r2SCAN run on Al4LaNi2Zn (Immm, No. 71) finished: mean atomic volume = 16.9 Å³ per atom
r2SCAN run on AlCu2Ni5 (I4/mmm, No. 139) finished: mean atomic volume = 10.9 Å³ per atom